- BaSiP2O8 [C2/m], holes in the valence band: r2SCAN with spin–orbit coupling Seebeck coefficient (1e+18 cm⁻³ doping, 300 K) 683 uV/K, Seebeck coefficient (1e+19 cm⁻³ doping, 300 K) 485 uV/K, Seebeck coefficient (1e+20 cm⁻³ doping, 300 K) 291 uV/K, Seebeck coefficient (1e+21 cm⁻³ doping, 300 K) 111 uV/K
- Cd2Mg2CsAs3 [Pmmm]: WC average electron effective mass 0.09 m0
- Pt2PdMg3Sc3 [P-62m]: DFT (r2SCAN) ħω_p (intraband, unscreened) 3.25 eV, smallest eigenvalue of the unscreened plasma frequency tensor 2.65 eV, lowest-energy plasmon 10.81 eV, plasmonic quality factor −ε1/ε2 at 633 nm 0.50, solar absorptivity of the opaque material 36 %, T_lum (film thickness 10 nm) 31 %
- AlHf2C [R-3m]: DFT (r2SCAN) Fermi-level DOS including spin-orbit effects 0.25 per eV per atom, cohesion energy calculated with SO coupling 6.55 eV per atom
- RuCdBa3O6 [R-3c]: DFT (r2SCAN) mean atoms-in-molecules (AIM) charge on Ba 1.54 e, mean atoms-in-molecules (AIM) charge on Cd 1.17 e, mean atoms-in-molecules (AIM) charge on Ru 1.74 e, mean atoms-in-molecules (AIM) charge on O -1.26 e
- Bi2CaS4 [I422]: DFT (PBEsol) (remark: doubtful: the gap is so narrow that the bands may be inverted) mh* (harmonic average over directions) 0.821 m0
- Pt3Cs2S4 [Fmmm], holes in the valence band: r2SCAN with spin–orbit coupling Seebeck coefficient (1e+18 cm⁻³ doping, 900 K) 765 uV/K, Seebeck coefficient (1e+19 cm⁻³ doping, 900 K) 568 uV/K, Seebeck coefficient (1e+20 cm⁻³ doping, 900 K) 370 uV/K, Seebeck coefficient (1e+21 cm⁻³ doping, 900 K) 174 uV/K
- rhombohedral AlBiO3 [R3c], nitrogen replacing oxygen (N_O): r2SCAN with HSE06 band edges charge-state transition level (0/-) referenced to the VBM 1.61 eV, charge-state transition level (0/-) under the CBM 2.53 eV
- cubic perovskite NbBaO3 [Pm-3m]: r2SCAN+rVV10 enthalpy of formation -3.19 eV per atom
- K2TlHF6 [P-1]: DFT (r2SCAN) average electron effective mass 0.92 m0
- Fe2K3Cl8 [P-1]: r2SCAN+U+rVV10 iron 3d density of states at the Fermi energy per eV per iron atom 3.86, chlorine 3p density of states at the Fermi energy per eV per chlorine atom 0.22
- Sr2PbF8 [Cm]: DFT (r2SCAN) computed minimum direct band gap with spin-orbit coupling 3.14 eV
- PdK2F5 [P4/mmm]: hybrid DFT (HSE06) computed direct gap Eg^dir 3.02 eV
- LiCuSc2O2Se2 [P-4m2], temperature: 600, bands: hse06, doping: 21: Boltzmann transport at a constant relaxation time (r2SCAN's bands fitted to HSE06's, with spin-orbit coupling) CRTA Seebeck coefficient α at a p-type doping level of 10²¹ cm⁻³ and 600 K 145 uV/K, hole transport effective mass at 600 K and a carrier density of 10²¹ cm⁻³ 0.82 m0, complexity factor Nv*K* for p-type doping of 10²¹ carriers/cm³ at 600 K 6.7, power factor S²σ at optimal hole doping at 600 K for a relaxation time of 10 fs 73.3 μW/(cm K²), maximum p-type power factor along the best axis at 600 K (τ = 10 fs) 110.3 μW/(cm K²), ratio of the maximum p-type power factor along the best axis to the worst-axis power factor at the same carrier concentration and 600 K 52.7
- Ti3Mo5 [Fmmm]: hybrid DFT (HSE06) lowest q = 0 optical phonon frequency ν_opt (minus sign if imaginary) 148.4 1/cm
- CuNa2SbS4 [I-42m]: r2SCAN+rVV10 enthalpy of formation -0.65 eV per atom
- Ni3CaB [Pm-3m], (111) surface: DFT (r2SCAN) work function 3.13 eV
- InCuZr6 [Pm-3]: PET-MAD-S 1.6 (machine-learned potential) lowest q = 0 optical phonon frequency ν_opt (minus sign if imaginary) 91.70 1/cm
- orthorhombic lithium orthothiostannate: DFT (r2SCAN) C44 15.6 GPa, C55 17.1 GPa, C66 12.1 GPa
- Y4SnCBi [Cmcm]: DFT (r2SCAN) occupied C 2p band center relative to the Fermi level -2.76 eV, electron occupation of the 6s subshell per bismuth atom 1.6, occupied Bi 6s band center relative to the Fermi level -11.65 eV, electron occupation of the 6p subshell per bismuth atom 3.9, occupied Bi 6p band center relative to the Fermi level -3.21 eV
- Ga2CuCo3Ti2 [P4_2/mcm], temperature: 300: Boltzmann equation in PET-OMat, on a structure that the potential relaxed and DFT didn't (remark: without scattering by electrons or spins; metallic, and in good metals electrons carry most of the heat; the lattice part leaves out scattering by electrons, so may be too high) κph,b (300 K, MLIP + BTE) 9.64 W/(m·K), κL along c at 300 K (MLIP-BTE) 11.25 W/(m·K)
- layered lithium niobite: PBEsol+DMFT max. long-lived d moment (PM state) 0.000 Bohr magnetons, maximum short-time (τ = 0) d-shell moment 1.511 Bohr magnetons
- Cr3CoNa3O8 [R-3m]: r2SCAN+U shifted to the HSE06 gap ordinary-ray index of refraction at a wavelength of 589 nm 2.60, RI at 589 nm (along c) 2.07
- strontium diselenite (SrSe2O5) [P-1], 600 K: DFT (r2SCAN) intragrain lattice thermal conductivity along a for a grain size of 100 nm 0.88 W/(m·K), lattice thermal conductivity along the b axis within a single 100 nm grain 0.74 W/(m·K), lattice thermal conductivity along the c axis within a single 100 nm grain 0.69 W/(m·K)
- SnRb2S3 [C2/m]: r2SCAN+rVV10 shifted to the HSE06 gap photon energy hν at the 1 per micron onset of direct absorption 3.46 eV, computed blueshift of the absorption onset from the bandgap 0.05 eV, photon energy hν at the 10 per micron onset of direct absorption 3.97 eV, direct-transition absorption coefficient α(589 nm) 0.00 per μm, limiting efficiency of a 0.5-micrometre-thick solar cell based on the direct absorption spectrum 1.4 %
- Au3CuNi2Pt6Rh4 [P1]: DFT (PBEsol) volume per atom 14.3 Å^3/atom
- spinel magnesium cobaltite, conduction-band electrons: PBEsol on HSE06 bands drift mobility at 300 K 92 cm² V⁻¹ s⁻¹, weighted carrier mobility at 300 K 490 cm² V⁻¹ s⁻¹, carrier diffusion coefficient at 300 K 2.4 cm²/s, transport relaxation time τ at 300 K 49 fs, acoustic phonon contribution to resistivity (to the nearest 5%) 15, conductivity effective mass at 300 K 0.94 m0
- La4As2O4S5 [P1], electrons: HSE06 with spin–orbit coupling Seebeck coefficient (1e+18 cm⁻³ doping, 300 K) -669 uV/K, Seebeck coefficient (1e+19 cm⁻³ doping, 300 K) -471 uV/K, Seebeck coefficient (1e+20 cm⁻³ doping, 300 K) -274 uV/K, Seebeck coefficient (1e+21 cm⁻³ doping, 300 K) -89 uV/K
- P63/mmc Ti(0001) on Pnma Sb2S3(101): r2SCAN+rVV10 (remark: this method failed a lab check: work of separation) separation work 3.53 J/m^2
- PdCo2Zr6 [Immm]: DFT (r2SCAN) magnetic moment per atom 0.00 μ_B/atom
- ordered CaPd2Sn0.5Ge1.5 [C222]: optB86b-vdW average DOS within approximately ±0.4 eV of the Fermi level 0.469 states/eV per atom
- bismuth nickel oxide (BiNiO3) [P-1]: r2SCAN+U shifted to the HSE06 gap refractive index at 589 nm for light polarized at 17° to a 2.96, 589 nm refractive index for polarization 12° off the c-axis 3.26, refractive index at 589 nm for light polarized at 17° to b 3.42